According to HSEsol+SOC, Ba4CuAu (P2/m) (remark: doubtful: it includes the strain energy of another functional's geometry) has an alloy formation enthalpy from the I4/mmm parent compounds Ba2Cu and Ba2Au of -4.535 meV atom⁻¹.